{"compound": "trigonal CsAsO₂", "space_group": "No. 152", "method": "TPSS", "cell volume (12 atoms) [Å³]": 280.3}
{"compound": "monoclinic NaCoSnO₄", "space_group": "No. 14", "method": "DFT-r2SCAN", "cell volume (56 atoms) [Å³]": 583.0}
{"compound": "monoclinic SnBrF", "space_group": "No. 4", "method": "r2SCAN+rVV10", "cell volume (6 atoms) [Å³]": 139.0, "volume per atom [Å³]": 23.16}
{"compound": "monoclinic Zr₂AuZn₂", "space_group": "No. 12", "method": "DFT-r2SCAN", "cell volume (20 atoms) [Å³]": 367.0}
{"compound": "HfSnS4", "space_group": "P2/m", "method": "PBE+D3(BJ)", "cell volume (6 atoms) [Å³]": 133.9}
{"compound": "tetragonal CaY₄BiSe₄", "space_group": "No. 87", "method": "r2SCAN+rVV10", "cell volume [Å³]": 508.8, "number of atoms in the cell": 20}
{"compound": "Hf4SiC2As", "space_group": "P-6m2", "method": "DFT-r2SCAN", "cell volume (Z = 1) [Å³]": 125.2}
{"compound": "LiAm(CN2)2", "space_group": "P21/m", "method": "DFT-r2SCAN", "cell volume [Å³]": 193.4, "number of formula units Z": 2}
{"compound": "orthorhombic K₂PdPt₂Te₄", "space_group": "No. 69", "method": "DFT-r2SCAN", "cell volume [Å³]": 1138, "number of atoms in the cell": 36}
{"compound": "trigonal ScBAlN₃", "space_group": "No. 156", "method": "PET-MAD-S 1.6 (machine-learned potential)", "cell volume [Å³]": 50.34, "number of atoms in the cell": 6, "volume per atom [Å³]": 8.390}
{"compound": "tetragonal Au₄HfS₄", "space_group": "No. 121", "method": "PET-OMAD-S (machine-learned potential)", "cell volume (18 atoms) [Å³]": 389.5, "volume per atom [Å³]": 21.64}
{"compound": "trigonal In₂AlSb₃", "space_group": "No. 156", "method": "MACE-MPA-0 (machine-learned potential)", "cell volume (Z = 1) [Å³]": 203.6}
{"compound": "monoclinic YMnTe₃", "space_group": "No. 10", "method": "HSE06+D3", "cell volume [Å³]": 306.1, "number of atoms in the cell": 10}
{"compound": "orthorhombic HfTa₂Si₆", "space_group": "No. 21", "method": "DFT-PBE", "cell volume (18 atoms) [Å³]": 272.2}
{"compound": "orthorhombic Ga₃Al₂O₆(AsO₄)", "space_group": "No. 31", "method": "r2SCAN+rVV10", "cell volume (Z = 2) [Å³]": 390.1, "volume per atom [Å³]": 12.19}
{"compound": "monoclinic Hf₃ZnGa₃", "space_group": "No. 12", "method": "DFT-PBEsol", "cell volume [Å³]": 486.4, "number of atoms in the cell": 28}